First-principles data

Formula, Symmetry, System, Theory, Remark, Result
InBiSe₂, R3m, -, PET-OMAD-S (machine-learned potential), -, atomic volume 28 Å^3/atom
Cd₄MgSe₂Te₃, Imm2, -, BEEF-vdW, -, ΔEf -0.6 eV per atom
monoclinic NaSbS2, C2/c, "(110) surface, ending in Na over S", r²SCAN, -, isotropic part of the surface stress tensor (positive for tension) 0.2 N/m
V₂FePt₅, P-4m2, -, PBEsol, doubtful, crystallographic density Dx 16.81 g/cm3; mean nearest-neighbour (NN) spacing 2.676 Å; length of lattice vector a 3.806 Å; lattice parameter c 7.729 Å; average Pt-site bond length (first coordination sphere) 2.786 Å
HfTi₃N₄, Pm-3m, absolute temperature 300 K, r²SCAN, -, third-order anharmonic force in classically sampled thermal configurations as a percent of the harmonic force 12; percentage contribution of four-phonon processes to the scattering of heat-carrying phonons 11; wave-like tunneling share of κL in percent 1
YMnSi, P4/nmm, -, r²SCAN, -, unscreened free-carrier plasma energy ħω_p 1.09 eV; smallest principal Drude plasma energy ħω_p 0.99 eV; lowest bulk plasmon energy 15.48 eV; solar absorptance αs (opaque) 51 %; luminous transmittance T_lum for a 10 nm thin film 27 %; width of the energy range where the principal components of Re ε differ in sign 0.00 eV
Ca₂CuSi₃, Fmmm, -, r²SCAN, -, electric field gradient Vzz at Cu 5.32 ×10²¹ V/m²; η of the EFG at Cu 0.02; Cu NQCC (absolute value) 28.3 MHz; highest NQR transition frequency for Cu 14.1 MHz
Li3BO3, P21/c, electrons, r2SCAN+SOC, -, maximum PF/τ at room temperature 3.6 ×10¹⁰ W/(m K² s); maximum PF/τ at 600 K 10 ×10¹⁰ W/(m K² s); maximum PF/τ at 900 K 18 ×10¹⁰ W/(m K² s)
MgCdTe2, Pmc21, "F on Te's site, site 2a at 0 0.16 0.63", r2SCAN+rVV10 with HSE06 band edges, -, (+/-) defect level above the top of the valence band 1.54 eV; (+/-) defect level below the bottom of the conduction band 0.87 eV
Ga₂(HPO₃)₃, P6₃/m, -, r²SCAN, -, ab-plane hole mass 35 mₑ; hole mass parallel to the c-axis 2.9 mₑ
Sr₂Ca₄TeSe₅, C2, +1.12% shear deformation between [100] and [010], DD-r2SCANH, -, calculated VBM–CBM gap 3.5 eV
SrCaTeO₅, Cm, -, PBEsol, -, ΔEf -2.2 eV per atom
Sr6Cr2RuO12, P-1, -, r2SCAN+U, -, second-order elastic constant C44 78.0 GPa; second-order elastic constant C55 90.2 GPa; second-order elastic constant C66 74.2 GPa; second-order elastic constant C14 -1.2 GPa; second-order elastic constant C15 -1.1 GPa; second-order elastic constant C16 0.4 GPa
VMo₅ZrN₇, R3m, -, r2SCAN+rVV10, doubtful, calculated VBM–CBM gap 0.0 eV
Zr4Ni7Ge6, Im-3m, -, r²SCAN, -, Drude plasma frequency 2.39 eV; Fermi-surface rms average of vF 2.08 ×10⁵ m/s; ρ0 × λ 20.2 ×10⁻¹⁶ Ω m²; degree of transport spin polarisation 33 %
SrPd5Sb2, Immm, 121Sb Mössbauer spectrum, r²SCAN, -, Sb IS vs. InSb 1.58 mm/s; eQV_zz(Sb) -6.80 mm/s; electric field gradient Vzz at Sb 15.5 ×10²¹ V/m²; η of the EFG at Sb 0.84
β-GaS, -, -, HSE06+D3, -, wavenumber of the lowest-lying optical phonon at the Brillouin zone centre (negative if imaginary) 24.90 cm-1
Ba₅Sr₂Nb₃O₁₅, I4, -, r²SCAN, -, μ0M 0.030 T; spin polarisation P(EF) -96 %
LaMgInTe3, Cmcm, -, r2SCAN+rVV10 shifted to the HSE06 gap, -, calculated excess of the optical onset over the energy gap 0.56 eV; direct optical absorption onset E_onset at 10 μm⁻¹ 2.62 eV; α at 589 nm (direct transitions only) 0.49 per μm; theoretical maximum power conversion efficiency of a 0.5 μm thick solar cell from direct absorption 13.8 %
Tl₃Hg₂Cl₇, I4/mmm, -, r2SCAN+rVV10, -, "electron density-of-states effective mass 0.85 mₑ; effective density of states for electrons at room temperature 2e+19 cm^-3; gap to the next-higher conduction band 1.47 eV; effective hole mass 1.5 mₑ; m*_DOS,h 5.0 mₑ; hole effective density of states (Nv) at room temperature 2.8e+20 cm^-3"
Co₄NiAl₅, P4/mmm, -, PET-OMat-S (machine-learned potential), -, bulk modulus B 171 GPa
Hf2SbSe6, C2/m, -, r2SCAN+rVV10, -, C_abs/V of a small sphere in water (400–700 nm) 9.1 μm²/μm³; C_abs/V of a small sphere in water (700–1350 nm) 2.7 μm²/μm³
antiperovskite Ba3SnO, Pm-3m, at 6 GPa, WC, -, calculated VBM–CBM gap 0.0 eV
FeTaMoO₆, P4₂nm, -, r2SCAN+U, -, Pugh's ratio B/G 2.41; longitudinal wave velocity 6.75 km/s; transverse elastic wave velocity vt 3.49 km/s; average sound speed v_avg 3.90 km/s; Debye temperature θD 516 K; glass limit of κ_lat 1.5 W/(m K)
YGa/4H-SiC (0001) interface, -, -, r2SCAN with HSE06 band edges, this method failed its lab check, electron barrier height 1.30 eV; hole barrier height 1.84 eV
TlCr3S5, C2/m, at 300 K, r²SCAN, -, 50% quantile of the κL-weighted phonon frequency distribution for a 100 nm grain size 129 cm-1; 90% quantile of the κL-weighted phonon frequency distribution for a 100 nm grain size 209 cm-1
Zr3Mn7Fe2, R-3m, -, r²SCAN, -, average Bader charge of Zr 1.31 e; average Bader charge of Mn -0.38 e; average Bader charge of Fe -0.64 e
cubic Ag₂O, -, "Cu at an interstitial site (Cuᵢ), equilibrated with the crystal's decomposition phases", r2SCAN with HSE06 band edges, -, ΔHf (EF = E_VBM + Eg/2) 1.78 eV
SrSnV₂O₈, C2/c, Sn antisite on the vanadium site (Sn_V), HSE06, -, (0/-) defect level above the top of the valence band 1.77 eV; (0/-) defect level below the bottom of the conduction band 3.08 eV
sinoite (Si₂N₂O), -, substitutional P on the Si site adjacent to H at an interstitial site (P_Si–Hᵢ), r²SCAN, -, binding energy Eb for P_Si• + Hᵢ′ ⇌ (P_Si–Hᵢ)× (positive if bound) 1.44 eV; binding energy Eb for P_Si′ + Hᵢ′ ⇌ (P_Si–Hᵢ)′′ (positive if bound) 0.29 eV
VSn₂Se₆, P-31m, -, rVV10, not the ground state; doubtful; without LO-TO splitting, top zone-centre optical mode 212 cm-1
ZrNi₂Si₂, P4/nmm, -, r²SCAN, -, closest Ni–Si contact distance 2.22 Å; closest Zr–Si contact distance 2.92 Å